{"formula": "4Hb-tantalum disulphide", "xc": "optB86b-vdW", "unit-cell volume [Å³]": 227.9, "number of formula units Z": 4, "volume per atom [Å³]": 18.99}
{"formula": "Y8C2Se3S", "sg": "C2/m", "xc": "r²SCAN", "conventional cell volume (28 atoms) [Å³]": 682.3}
{"formula": "TaW2 intermetallic", "sg": "P-3m1", "xc": "GGA-PBEsol", "cell volume [Å³]": 48.62, "number of atoms in the cell": 3}
{"formula": "Ca4La4Sb3As", "sg": "Amm2", "xc": "GGA-PBEsol", "cell volume (24 atoms) [Å³]": 711.5}
{"formula": "Ga3BAsSb2P", "sg": "Pm", "xc": "PET-OMAD-S (machine-learned potential)", "cell volume V (Z = 1) [Å³]": 174.2}
{"formula": "magnesium palladium platinum germanide MgPdPtGe2", "sg": "I-4m2", "xc": "MACE-MPA-0 (machine-learned potential)", "unit-cell volume [Å³]": 183.7, "number of atoms in the cell": 10}
{"formula": "barium nickel platinum nitride Ba2NiPtN2", "sg": "P42/mnm", "xc": "r²SCAN", "unit cell volume (12 atoms) [Å³]": 236.6}
{"formula": "fcc metallic rhodium", "xc": "HSE06+D3", "unit-cell volume [Å³]": 52.12, "number of atoms in the cell": 4}
{"formula": "Al3GaBP5", "sg": "Cm", "xc": "GFN1-xTB (tight binding)", "cell volume V [Å³]": 392.2, "number of formula units Z": 2, "volume per atom [Å³]": 19.61}
{"formula": "Li4CaBi2 intermetallic", "sg": "R-3m", "xc": "GGA-PBE", "unit cell volume (hexagonal axes, 21 atoms) [Å³]": 490.8}
{"formula": "disodium tin trioxide (Na2SnO3)", "sg": "C2/c", "xc": "SevenNet-l3i5 (machine-learned potential)", "volume of the unit cell [Å³]": 366.0, "number of formula units Z": 4, "volume per atom [Å³]": 15.25}
{"formula": "magnesium cadmium oxide Mg3CdO4", "sg": "P-6m2", "xc": "HSE06", "unit cell volume [Å³]": 99.23, "number of formula units Z": 1}
{"formula": "scandium bismuth antimonide ScBiSb2", "sg": "R-3m", "xc": "r2SCAN+rVV10", "volume of the unit cell (hexagonal axes, 12 atoms) [Å³]": 343.0}
{"formula": "metallic silver (Ag)", "sg": "Im-3m", "xc": "PET-OMat-S (machine-learned potential)", "unit cell volume [Å³]": 35.81, "number of atoms in the cell": 2, "volume per atom [Å³]": 17.91}
{"formula": "NiMn3Te4", "sg": "C2/m", "xc": "MACE-MPA-0 (machine-learned potential)", "unit-cell volume [Å³]": 352.3, "number of atoms in the cell": 16}
{"formula": "CsPd2P2", "sg": "Cmcm", "xc": "GGA-PBEsol", "volume of the conventional unit cell (20 atoms) [Å³]": 480.2, "volume per atom [Å³]": 24.01}
{"formula": "yttrium orthotantalate (YTaO4)", "sg": "Cmmm", "xc": "WC", "unit-cell volume [Å³]": 157.4, "number of formula units Z": 2}
{"formula": "VPd", "sg": "P4/mmm", "xc": "HSE06", "volume of the conventional unit cell [Å³]": 27.47, "number of atoms in the cell": 2}
{"formula": "LiZrPdGa intermetallic", "sg": "I-4m2", "xc": "r2SCAN+D3(BJ)-ATM", "volume of the conventional unit cell (8 atoms) [Å³]": 123.8}
{"formula": "magnesium zinc selenide Mg4ZnSe5", "sg": "R-3m", "xc": "GGA-PBEsol", "cell volume V (hexagonal axes) [Å³]": 595.7, "number of formula units Z": 3}
{"formula": "hafnium tin oxide HfSnO4", "sg": "C2/m", "xc": "r2SCAN+D3(BJ)", "volume of the unit cell [Å³]": 163.9, "number of atoms in the cell": 12}
{"formula": "AuZn5 intermetallic", "sg": "Cmmm", "xc": "GGA-PBEsol", "volume of the conventional unit cell (Z = 2) [Å³]": 173.0}
{"formula": "V2CoRh intermetallic", "sg": "P4/mmm", "xc": "r²SCAN", "unit cell volume (4 atoms) [Å³]": 50.56, "volume per atom [Å³]": 12.64}
{"formula": "Ge4S2SeTe", "sg": "Cm", "xc": "LDA", "cell volume [Å³]": 341.1, "number of formula units Z": 2}
{"formula": "barium platinum germanide BaPtGe2", "sg": "R-3m", "xc": "MACE-MPA-0 (machine-learned potential)", "conventional cell volume (hexagonal axes, 12 atoms) [Å³]": 291.1}
{"formula": "Mg6PdPt5 intermetallic", "sg": "Cmmm", "xc": "r²SCAN", "volume of the unit cell (24 atoms) [Å³]": 371.5}
{"formula": "RhPt intermetallic", "sg": "R-3m", "xc": "GGA-PBEsol", "cell volume V (hexagonal axes, 6 atoms) [Å³]": 85.66, "volume per atom [Å³]": 14.28}
{"formula": "BeGeN2", "sg": "Pmc21", "xc": "HSE06", "unit-cell volume (8 atoms) [Å³]": 72.96, "volume per atom [Å³]": 9.120}
{"formula": "cesium tin sulfide CsSnS3", "sg": "P-1", "xc": "r2SCAN+rVV10", "unit-cell volume (10 atoms) [Å³]": 302.0}
{"formula": "zirconium gallium carbide Zr3GaC", "sg": "Pm-3m", "xc": "HSE03", "volume of the conventional unit cell [Å³]": 90.34, "number of atoms in the cell": 5}
{"formula": "tin lead oxide SnPbO2", "sg": "P4mm", "xc": "PBE+D3(BJ)", "cell volume (4 atoms) [Å³]": 74.80, "volume per atom [Å³]": 18.70}
{"formula": "Ga3AlAs2Bi2", "sg": "P3m1", "xc": "GGA-PBEsol", "unit cell volume (8 atoms) [Å³]": 215.8}